Simulation summary

Fe$_{3}$AsO$_{6}$ (#146) / r2SCAN+U / stabilisation energy of the lowest-energy order found (collinear or non-collinear) with respect to the candidate's own magnetic order 21.7 meV per magnetic atom / frozen-geometry noncollinear (NCL) energy gain 23.7 meV per magnetic atom / angle between the nearest non-collinear spins 120 deg / energy gain of noncollinear order over the lowest collinear state 20.1 meV per magnetic atom / E(lowest coplanar or collinear) − E(noncoplanar) 0.0 meV per magnetic atom / ΔE = E(FM) − E(lowest order, noncollinear included) 212 meV per magnetic atom
yttrium manganese iron oxide (Y$_{2}$MnFeO$_{6}$) (#14) / r2SCAN+U / stabilisation energy of the lowest-energy order found (collinear or non-collinear) with respect to the candidate's own magnetic order 0.0 meV per magnetic atom / frozen-geometry noncollinear (NCL) energy gain 0.0 meV per magnetic atom / energy gain of noncollinear order over the lowest collinear state 0.0 meV per magnetic atom / E(lowest coplanar or collinear) − E(noncoplanar) 0.0 meV per magnetic atom / ΔE = E(FM) − E(lowest order, noncollinear included) 80 meV per magnetic atom / μ₀M (noncollinearity allowed) 0.00 T